Computed values

HfMnRhNi (space group F-43m) by GGA-PBEsol → atomic volume 14 A^3/atom
Ra2MnB6O12 (space group R-3) by HSE → size of the largest magnetic moment inside any manganese atomic sphere 4.34 μ_B